- In3Al11O18 [R32]: r2SCAN+rVV10 volume of the unit cell (hexagonal axes, 96 atoms) 1127 Å³